- YbClF (space group P4/nmm): r²SCAN total spin moment per formula unit 0.00 μB
- NiCu2O3 (space group Pmmn): r²SCAN total spin moment per formula unit 0.00 μB
- MgCuAs (space group Pmmn): r²SCAN total spin moment per formula unit 0.00 μB
- VZrS4 (space group P-6m2): PBE (remark: another spin order may be lower) total spin moment per formula unit 0.77 μB